First-principles data

formula & method & remark & result \\
\hline
interface of ZnO with Mg0.25Cd0.0625Zn0.6875O (substrate: ZnO(0001)) & HSE06 with spin–orbit coupling & - & electron barrier from the first layer into the second 0.166 eV; calculated first layer's gap 2.472 eV; calculated second layer's gap 2.873 eV \\
interface of Ge1−xSnx (x = 0.03125) with AlAs (substrate: GaAs(110)) & HSE06 with spin–orbit coupling & this method failed a lab check: barrier for electrons & electron barrier from the first layer into the second 0.057 eV \\
interface of ZnO with Mg0.3125Cd0.125Zn0.5625O (substrate: ZnO(0001)) & HSE06 with spin–orbit coupling & - & electron barrier from the first layer into the second 0.097 eV; calculated first layer's gap 2.472 eV; calculated second layer's gap 2.692 eV \\
interface of AlxGa1−xAs (x = 0.3125) with AlAs (substrate: GaAs(110)) & HSE06 with spin–orbit coupling & - & electron barrier from the first layer into the second -0.153 eV; hole barrier from the first layer into the second 0.403 eV; calculated first layer's gap 1.719 eV; calculated second layer's gap 1.969 eV \\
interface of InAs1−xSbx (x = 0.0625) with InxGa1−xSb (x = 0.1875) (substrate: InAs0.9375Sb0.0625(001)) & HSE06 with spin–orbit coupling & - & electron barrier from the first layer into the second 0.786 eV; hole barrier from the first layer into the second -0.572 eV; calculated first layer's gap 0.207 eV; calculated second layer's gap 0.422 eV \\
interface of InxAl1−xP (x = 0.3125) with In0.25Al0.75As0.75P0.25 (substrate: GaAs(001)) & HSE06 with spin–orbit coupling & - & electron barrier from the first layer into the second 0.201 eV; hole barrier from the first layer into the second -0.380 eV; calculated first layer's gap 2.087 eV; calculated second layer's gap 1.907 eV \\
interface of InxAl1−xP (x = 0.125) with InxGa1−xP (x = 0.0625) (substrate: In0.0625Ga0.9375P(001)) & HSE06 with spin–orbit coupling & - & electron barrier from the first layer into the second 0.512 eV; hole barrier from the first layer into the second -0.444 eV; calculated first layer's gap 2.141 eV; calculated second layer's gap 2.208 eV \\
interface of In0.3125Ga0.6875As0.75Sb0.25 with In0.125Al0.75Ga0.125As0.625Sb0.375 (substrate: In0.25Al0.75As0.75Sb0.25(001)) & HSE06 with spin–orbit coupling & - & electron barrier from the first layer into the second 0.776 eV; hole barrier from the first layer into the second 0.259 eV; calculated second layer's gap 1.53 eV \\
interface of CdTe with CdS1−xTex (x = 0.875) (substrate: CdTe(001)) & HSE06 with spin–orbit coupling & - & electron barrier from the first layer into the second -0.183 eV; hole barrier from the first layer into the second 0.015 eV; calculated first layer's gap 1.266 eV; calculated second layer's gap 1.099 eV \\
InP/In0.4375Al0.5625As0.625P0.375 on InP(110) & HSE06 with spin–orbit coupling & - & electron barrier from the first layer into the second 0.353 eV; hole barrier from the first layer into the second -0.087 eV; calculated first layer's gap 1.384 eV; calculated second layer's gap 1.650 eV \\
interface of GaAs1−xSbx (x = 0.75) with AlAs (substrate: In0.28Al0.72As(001)) & HSE06 with spin–orbit coupling & - & electron barrier from the first layer into the second -0.171 eV; hole barrier from the first layer into the second 1.28 eV; calculated first layer's gap 0.695 eV; calculated second layer's gap 1.80 eV \\
interface of CdSe with CdxMg1−xSe (x = 0.5) (substrate: GaSb(001)) & HSE06 with spin–orbit coupling & - & electron barrier from the first layer into the second 0.573 eV; hole barrier from the first layer into the second 0.331 eV; calculated first layer's gap 1.388 eV; calculated second layer's gap 2.291 eV \\
interface of BaZrO3 with PbSnO3 (substrate: BaSnO3(001)) & a dielectric-dependent hybrid with spin–orbit coupling & this method failed a lab check: barrier for electrons & electron barrier from the first layer into the second -1.537 eV \\
interface of MgS0.8125Se0.0625Te0.125 with AlxGa1−xAs (x = 0.25) (substrate: GaAs(110)) & HSE06 with spin–orbit coupling & this method failed a lab check: barrier for electrons & electron barrier from the first layer into the second -0.249 eV \\
Si0.65625Ge0.28125Sn0.0625/Si on Si(001) & HSE06 with spin–orbit coupling & - & electron barrier from the first layer into the second -0.0757 eV; hole barrier from the first layer into the second 0.508 eV; calculated first layer's gap 0.691 eV; calculated second layer's gap 1.12 eV \\
interface of InxGa1−xP (x = 0.625) with AlxGa1−xAs (x = 0.0625) (substrate: Al0.25Ga0.75As(001)) & HSE06 with spin–orbit coupling & - & electron barrier from the first layer into the second 0.00436 eV; hole barrier from the first layer into the second -0.379 eV; calculated first layer's gap 1.74 eV; calculated second layer's gap 1.37 eV \\